{"compound": "Be2SiO4 (beryllium orthosilicate)", "space_group": "I-42d", "method": "DFT-r2SCAN", "volume of the conventional unit cell (28 atoms) [Å³]": 227.1, "volume per atom [Å³]": 8.110}